First-principles data

- ZrMo2O8 (20-1) [C2/c]/BaZnOS (001) [Cmcm] interface: r²SCAN+rVV10 with HSE06 band edges valence-band edge of ZrMo2O8 above that of BaZnOS -3.59 eV, conduction-band edge of ZrMo2O8 above that of BaZnOS -2.64 eV
- ZrO2 (100) [Pca21]/ZrGeO4 (001) [I41/a] interface: r²SCAN+rVV10 with HSE06 band edges valence-band edge of ZrO2 above that of ZrGeO4 0.277 eV, conduction-band edge of ZrO2 above that of ZrGeO4 -0.0439 eV
- Sb2Se3 (100) [Pnma]/TiO2 (112) [I41/amd] interface: r²SCAN+rVV10 with HSE06 band edges valence-band edge of Sb2Se3 above that of TiO2 2.74 eV, conduction-band edge of Sb2Se3 above that of TiO2 0.490 eV; vs experiment: the interface of TiO2 with Sb2Se3: conduction band offset = 0.74 eV (Sb2Se3's edge is the higher, film, from valence band offset and separately derived band gaps, HAXPES Kraut method)
- Fm-3m Ar(100) on F-43m GaP(110): r²SCAN+rVV10 with HSE06 band edges valence-band edge of Ar above that of GaP -5.44 eV, conduction-band edge of Ar above that of GaP 2.76 eV
- SiC2N4 (110) [Pn-3m]/ZnSe (110) [F-43m] interface: r²SCAN+rVV10 with HSE06 band edges valence-band edge of SiC2N4 above that of ZnSe -0.811 eV, conduction-band edge of SiC2N4 above that of ZnSe 2.41 eV
- IrAs3 (110) [Im-3]/Cu2CdGeTe4 (110) [I-42m] interface, coincidence cell 2: r²SCAN+rVV10 with HSE06 band edges valence-band edge of IrAs3 above that of Cu2CdGeTe4 0.553 eV, conduction-band edge of IrAs3 above that of Cu2CdGeTe4 0.757 eV
- GaAs (100) [F-43m]/Ga2AsP (001) [P-4m2] [zincblende (100)] interface, coincidence cell 4: DFT-HSE06 (remark: not checked against measurements) valence-band edge of GaAs above that of Ga2AsP 0.19 eV, conduction-band edge of GaAs above that of Ga2AsP -0.24 eV
- Ca3BiN (100) [Pm-3m]/HfZrO4 (001) [P21] [ferroelectric hafnia (100)] interface: r²SCAN+rVV10 with HSE06 band edges valence-band edge of Ca3BiN above that of HfZrO4 5.10 eV
- BiO2 (001) [C2/c]/MgAl2Se4 (0001) [R-3m] interface, coincidence cell 2: r²SCAN+rVV10 with HSE06 band edges valence-band edge of BiO2 above that of MgAl2Se4 -0.690 eV, conduction-band edge of BiO2 above that of MgAl2Se4 -0.339 eV
- CuRhO2 (10-14) [R-3m]/KO (010) [Cmce] interface: r²SCAN+rVV10 with HSE06 band edges valence-band edge of CuRhO2 above that of KO 0.00 eV, conduction-band edge of CuRhO2 above that of KO -1.94 eV
- I41/a NbO2(121) on Immm CsS(010): r²SCAN+rVV10 with HSE06 band edges valence-band edge of NbO2 above that of CsS 0.64 eV, conduction-band edge of NbO2 above that of CsS -0.55 eV
- ZnS (110) [F-43m]/BeSe (110) [F-43m] interface: r²SCAN+rVV10 with HSE06 band edges valence-band edge of ZnS above that of BeSe -0.54 eV